Simulation summary

r2SCAN+rVV10 run on B6As2P [Fddd, no. 70] finished: magnetic moment = 0.00 μB per formula unit
r2SCAN run on ScRh2Si2 [I4/mmm, no. 139] finished: total magnetic moment = 0.00 μB per formula unit
r2SCAN run on Cu3In7 [Im-3m, no. 229] finished: magnetic moment per formula unit = 0.00 μB
r2SCAN+U run on CuO2 [Pa-3, no. 205] (remark: the magnetic order is undecided) finished: net magnetic moment = 0.00 μB per formula unit
HSE06 run on Ba2VO3 [C2/m] finished: net moment = 0.00 μB per formula unit
r2SCAN run on Cu2Al2Se3S [C2, no. 5] finished: total spin moment per formula unit = 0.00 μB
r2SCAN+rVV10 run on Sr2BiBr [I41/amd, no. 141] finished: magnetic moment per formula unit = 0.00 μB
r2SCAN run on Lu2MgO4 [Fd-3m] finished: total magnetic moment per formula unit = 0.00 μB
r2SCAN run on CrGeO4 [Cmmm, no. 65] finished: total spin moment per formula unit = 2.00 μB
r2SCAN run on Mn4Co5Ga [P4/mmm, no. 123] finished: total spin moment = 0.00 μB per formula unit
r2SCAN+U run on Ba2MnScO6 [Fm-3m] finished: net magnetic moment = 4.0 μB per formula unit
r2SCAN+rVV10 run on Mn2BiSb [P-3m1] finished: net moment per formula unit = 7.55 μB
PBE run on Ti3NbAl2 [P-3m1, no. 164] finished: magnetic moment = 0.00 μB per formula unit
HSE06 run on CaCd2P2 [P-3m1, no. 164] finished: magnetic moment = 0.00 μB per formula unit
PBEsol run on Ti4Co5Ni [P4/mmm, no. 123] (remark: doubtful) finished: magnetic moment = 3.62 μB/formula unit
r2SCAN+rVV10 run on Cs3SbO3 [P213] finished: magnetic moment = 0.00 μB per formula unit
r2SCAN run on Y3Ge5 [P-62c, no. 190] finished: total spin moment = 0.00 μB/formula unit
HSEsol run on Bi6O8S [R-3, no. 148] finished: magnetic moment = 0.00 μB/formula unit
r2SCAN+rVV10 run on AgScSe2 [R-3m, no. 166] finished: magnetic moment = 0.00 μB per formula unit
r2SCAN run on Li2BeF4 [Pmn21, no. 31] finished: net magnetic moment = 0.00 μB per formula unit
r2SCAN run on Mo2Fe [Fmmm, no. 69] (remark: another spin order may be lower) finished: magnetic moment per formula unit = 2.30 μB
r2SCAN run on CuBe2BS4 [P-42m, no. 111] finished: total spin moment per formula unit = 0.00 μB
r2SCAN run on HoZr2Pb [Cmcm, no. 63] (remark: 4f moments left out) finished: total magnetic moment = 0.00 μB per formula unit
r2SCAN run on antifluorite Be2C finished: net magnetic moment per formula unit = 0.00 μB
r2SCAN run on V2P [P-62m] finished: magnetic moment = 0.00 μB per formula unit
r2SCAN run on Nb5Si4 [Pnma, no. 62] finished: net magnetic moment = 0.00 μB per formula unit
PBEsol run on Na3Mn2SbO6 [C2/m, no. 12] finished: total magnetic moment per formula unit = 0.00 μB
r2SCAN run on Mo9O26 [P2/c, no. 13] finished: net magnetic moment = 0.00 μB/formula unit
mBEEF run on MnFe3B4 [Pmm2, no. 25] finished: magnetic moment = 7.30 μB/formula unit
r2SCAN+rVV10 run on CsHg [P-1, no. 2] finished: magnetic moment per formula unit = 0.00 μB
r2SCAN run on CoNi2Cu [P4/mmm] finished: net magnetic moment = 3.09 μB/formula unit
r2SCAN run on ScCoRhSn [F-43m] finished: net moment = 0.00 μB/formula unit